Calculated properties

Crystal  Space group  Theory  Result
Br₄CdIIn  C2/m  r2SCAN+rVV10  conventional cell volume 1104 Å³; number of atoms in the cell 28
Ag₂FeS₃  Cc  r²SCAN  cell volume (Z = 4) 512.6 Å³
MgPdSr  P4/nmm  GGA-PBEsol  cell volume V 148.6 Å³; number of atoms in the cell 6; volume per atom 24.76 Å³
Ir2PdNiSi4  Pm  DFT-LDA  volume of the unit cell 107.9 Å³; number of formula units Z 1
Ge₂O₃  R3̄  DFT-LDA  unit-cell volume (hexagonal axes, 30 atoms) 383.3 Å³; volume per atom 12.78 Å³
Ag₂HgPbS₂Se₂  Fmm2  HSE12s  cell volume (Z = 4) 872.4 Å³; volume per atom 27.26 Å³
Cd₂Li₂PSb  R3m  BEEF-vdW  conventional cell volume (hexagonal axes) 408.6 Å³; number of formula units Z 3
Ir₂MgMo  P4/mmm  TM  unit-cell volume 59.06 Å³; number of atoms in the cell 4